Task: estimate the r2SCAN+U result for a (010)-oriented TiMnSb2O8 surface (Cmmm, No. 65) (terminated by 2 O over MnTiSb2O4).
Answer: outer atoms move out from slab middle (O) 0.06 Å

Task: estimate the r2SCAN result for the (001) surface of BiMoO4F (C2/m) (ending in O over Mo).
Answer: outer atoms move out from slab middle (O) -0.24 Å

Q: What does r2SCAN give for the (110) surface of FeCo2B (Pnma) (ending in CoB over FeCo)?
A: The outer atoms move out from slab middle (B) is -0.07 Å and the outer atoms move out from slab middle (Co) is -0.15 Å.

Q: What does r2SCAN give for a (100)-oriented Pt2CaGe2 surface (P4/nmm, No. 129) (terminated by Pt2CaGe2 over Pt2CaGe2)?
A: The outer atoms move out from slab middle (Ge) is 0.13 Å and the outer atoms move out from slab middle (Ca) is -0.20 Å.

Q: What does r2SCAN give for a (100)-oriented orthorhombic dicobalt phosphide surface (terminated by Co over Co, P, P, Co, Co and Co)?
A: The outer atoms move out from slab middle (Co) is -0.39 Å.

Task: estimate the r2SCAN+rVV10 result for a (10-1)-oriented BiAsTe3 surface (P21/m, No. 11) (terminated by 2 Te over As).
Answer: outer atoms move out from slab middle (Te) 0.03 Å

Task: estimate the r2SCAN result for the (011) surface of Ba2Pt2Ag (Immm) (ending in half a plane of Ag over Pt).
Answer: outer atoms move out from slab middle (Ag) -0.20 Å

Q: What does r2SCAN give for the (100) facet of tetrataenite (NiFe) (terminated by half a layer of Ni over Fe)?
A: The outer atoms move out from slab middle (Ni) is -0.13 Å.

Task: estimate the r2SCAN result for a (001)-oriented PaCs2F7 surface (C2/c, No. 15) (terminated by F over F and Cs).
Answer: outer atoms move out from slab middle (F) 0.04 Å

Q: What does r2SCAN+U give for a (100)-oriented FeBi3O7 surface (P21, No. 4) (terminated by 2 Bi over O)?
A: The outer atoms move out from slab middle (Bi) is -0.16 Å.

Q: What does r2SCAN give for a (101)-oriented AlAu2Sr surface (Pnma, No. 62) (terminated by Sr over Au)?
A: The outer atoms move out from slab middle (Sr) is -0.23 Å.

Task: estimate the r2SCAN result for the (111) surface of beta-MoB (Cmcm) (ending in B over Mo).
Answer: outer atoms move out from slab middle (B) -0.06 Å

Q: What does r2SCAN give for the (110) surface of cubic perovskite SrCrO3 (Pm-3m) (ending in half a plane of O over SrCrO)?
A: The outer atoms move out from slab middle (O) is -0.25 Å.

Q: What does r2SCAN give for a (201)-oriented InPt2Ce2 surface (P4/mbm, No. 127) (terminated by half a layer of In over Ce)?
A: The outer atoms move out from slab middle (In) is -0.26 Å.

Task: estimate the r2SCAN result for a (10-10)-oriented Ga3Y10Sb3 surface (P-62m, No. 189) (terminated by GaSb over 2 Y).
Answer: outer atoms move out from slab middle (Ga) -0.18 Å and outer atoms move out from slab middle (Sb) 0.05 Å

Q: What does r2SCAN+rVV10 give for a (110)-oriented Ca5TeSe4 surface (I4/m, No. 87) (terminated by half a layer of CaTe over CaSe)?
A: The outer atoms move out from slab middle (Ca) is -0.20 Å and the outer atoms move out from slab middle (Te) is 0.27 Å.

Q: What does r2SCAN give for a (010)-oriented Ga2Rh5As surface (Pbam, No. 55) (terminated by half a layer of RhAs over Rh)?
A: The outer atoms move out from slab middle (Rh) is -0.31 Å and the outer atoms move out from slab middle (As) is -0.16 Å.

Task: estimate the r2SCAN+rVV10 result for the (110) surface of Pb2CdO2Cl2 (C2/m) (ending in Cl over PbO).
Answer: outer atoms move out from slab middle (Cl) 0.69 Å

Task: estimate the r2SCAN result for a (101)-oriented Cd2GeP4 surface (Pnma, No. 62) (terminated by 2 Cd over P).
Answer: outer atoms move out from slab middle (Cd) -0.97 Å

Q: What does r2SCAN give for a (10-1)-oriented barium pernitride surface (C2/c, No. 15) (terminated by BaN2 over BaN2)?
A: The outer atoms move out from slab middle (N) is 0.01 Å and the outer atoms move out from slab middle (Ba) is -0.11 Å.

Task: estimate the r2SCAN result for a (10-11)-oriented D019 Rh3Mo surface (terminated by 2 Rh over MoRh).
Answer: outer atoms move out from slab middle (Rh) -0.12 Å

Q: What does r2SCAN give for a (001)-oriented Mo4ThK4O16 surface (I41/a, No. 88) (terminated by 2 O over 2 O and 4 O)?
A: The outer atoms move out from slab middle (O) is -0.01 Å.

Task: estimate the r2SCAN result for the (31-2) surface of Tb4N2Se3 (C2/m) (ending in N over Tb4Se3).
Answer: outer atoms move out from slab middle (N) -0.35 Å

Q: What does r2SCAN give for a (20-1)-oriented RuBa2O2Se2 surface (C2/m, No. 12) (terminated by Ba over O)?
A: The outer atoms move out from slab middle (Ba) is -0.26 Å.

Task: estimate the r2SCAN result for a (010)-oriented GaMgF5 surface (C2221, No. 20) (terminated by half a layer of F over Ga).
Answer: outer atoms move out from slab middle (F) 0.30 Å

Task: estimate the r2SCAN result for the (001) surface of Sr4ZnIn3 (P4/mmm) (ending in half a plane of Zn over Sr).
Answer: outer atoms move out from slab middle (Zn) -0.14 Å

Task: estimate the r2SCAN result for the (10-12) surface of CaZn2P2 (P-3m1) (ending in P over Zn).
Answer: outer atoms move out from slab middle (P) 0.00 Å

Q: What does r2SCAN give for a (100)-oriented Cs2H2SiP4O14 surface (P-1, No. 2) (terminated by HO2 over O, CsO3, Cs, 2 P, P, P and 4 O)?
A: The outer atoms move out from slab middle (O) is -0.07 Å and the outer atoms move out from slab middle (H) is -0.10 Å.

Q: What does r2SCAN+rVV10 give for a (101)-oriented BeSiSb2 surface (I-42d, No. 122) (terminated by half a layer of Sb over Be)?
A: The outer atoms move out from slab middle (Sb) is -0.11 Å.

Q: What does r2SCAN give for a (0001)-oriented ScKO2 surface (R-3m, No. 166) (terminated by half a layer of K over O) (remark: The ionisation energy lies outside the usual range, so it may be wrong; The electron affinity lies outside the usual range, so it may be wrong)?
A: The outer atoms move out from slab middle (K) is -0.29 Å.

Q: What does r2SCAN give for the (10-17) surface of calcite-type InBO3 (R-3c) (ending in half a plane of InO2 over BO)?
A: The outer atoms move out from slab middle (In) is -0.63 Å and the outer atoms move out from slab middle (O) is -0.03 Å.

Task: estimate the r2SCAN+U result for the (001) surface of MnSe2O5 (C2/c) (ending in Se over O).
Answer: outer atoms move out from slab middle (Se) 0.12 Å